Calculated properties

Ca$_{3}$Ir$_{2}$Cu$_{2}$Si$_{4}$ (Immm) | r²SCAN | 5d orbital population per Ir atom (occupied states): 8.2 | barycentre of the filled part of the Ir 5d band referenced to the Fermi energy: -3.63 eV | 3d orbital population per Cu atom (occupied states): 9.8 | barycentre of the filled part of the Cu 3d band referenced to the Fermi energy: -3.48 eV | 3p orbital population per Si atom (occupied states): 3.4 | barycentre of the filled part of the Si 3p band referenced to the Fermi energy: -3.26 eV
Y$_{3}$Sc$_{2}$Al$_{3}$ (Immm) | r²SCAN | 4d orbital population per Y atom (occupied states): 2.2 | barycentre of the filled part of the Y 4d band referenced to the Fermi energy: -1.73 eV | 3d orbital population per Sc atom (occupied states): 1.8 | barycentre of the filled part of the Sc 3d band referenced to the Fermi energy: -0.94 eV | 3p orbital population per Al atom (occupied states): 2.3 | barycentre of the filled part of the Al 3p band referenced to the Fermi energy: -1.97 eV
Co3IrSb12 (R-3) | r²SCAN | 5p orbital population per Sb atom (occupied states): 3.3 | occupied Sb 5p band center relative to the valence band maximum: -3.33 eV
La$_{2}$Pd$_{3}$Ga$_{4}$Sn (P$\bar{4}$m2) | r²SCAN | 5p orbital population per Sn atom (occupied states): 2.6 | barycentre of the filled part of the Sn 5p band referenced to the Fermi energy: -3.59 eV